We ran PBEsol on trigonal GaAl2P2Sb (space group No. 156) and found that its unit-cell volume (Z = 1) is 138.6 Å³.
When NbWGeSi3 (space group Cm) is calculated with MACE-MPA-0 (machine-learned potential), the unit-cell volume (12 atoms) is 173.0 Å³.
We ran r2SCAN on MoP2 (space group C2/m) and found that its unit-cell volume is 175.7 Å³ and its number of atoms in the cell is 12.
When monoclinic Mo-Pt-Ag-Al compound Mo12Pt2AgAl (space group No. 10) is calculated with PBE, the unit-cell volume is 251.5 Å³ and the number of atoms in the cell is 16.
When orthorhombic Li4TeSeO8 (space group No. 17) is calculated with MACE-MPA-0+D3(BJ) (machine-learned potential), the unit-cell volume is 290.9 Å³ and the number of atoms in the cell is 28.
We ran HSE06+D3 on HfZrS4 (space group P2/m) and found that its unit-cell volume is 140.9 Å³ and its number of formula units Z is 1.
When orthorhombic Ir4SiGe (space group No. 31) is calculated with MACE-MPA-0 (machine-learned potential), the unit-cell volume is 168.2 Å³, the number of formula units Z is 2 and the volume per atom is 14.02 Å³.
We ran rev-vdW-DF2 on orthorhombic WMoP2I2 (space group No. 26) and found that its unit-cell volume is 265.7 Å³ and its number of atoms in the cell is 12.
We ran r2SCAN on tetragonal Y-Cu-Zn compound YCu2Zn2 (space group No. 139) and found that its unit-cell volume is 332.6 Å³ and its number of formula units Z is 4.
We ran r2SCAN on KBaHg2Sn2 (space group P-6m2) and found that its unit-cell volume is 183.7 Å³ and its number of atoms in the cell is 6.
We ran r2SCAN on Zr2Si3O10 (space group C2) and found that its unit-cell volume (Z = 2) is 823.5 Å³.
We ran BEEF-vdW on tetragonal Ru-Al compound RuAl2 (space group No. 139) and found that its unit-cell volume (6 atoms) is 84.22 Å³.
We ran optB88-vdW on rhombohedral boron monoselenide (BSe) (space group No. 160) and found that its unit-cell volume (hexagonal axes, Z = 6) is 199.0 Å³.
When trigonal InAlBN3 (space group No. 156) is calculated with MACE-MPA-0 (machine-learned potential), the unit-cell volume (6 atoms) is 64.02 Å³.
When orthorhombic KMgB3O6 (space group No. 20) is calculated with r2SCAN, the unit-cell volume (44 atoms) is 594.4 Å³.
We ran rVV10 on Ge2SSe (space group P21/m) and found that its unit-cell volume is 189.1 Å³ and its number of formula units Z is 2.